First-principles data

| Crystal | Symmetry | Theory | Remark | Magnetic moment [μB per formula unit] |
|---|---|---|---|---|
| MnReYbSb$_{2}$ | P3m1 | DFT-PBE | 4f moments left out; another spin order may be lower | 2.35 |